r2SCAN+rVV10 predicts that K₂GeH₆ (Fm3̄m) has a cell volume V (36 atoms) of 470.9 Å³.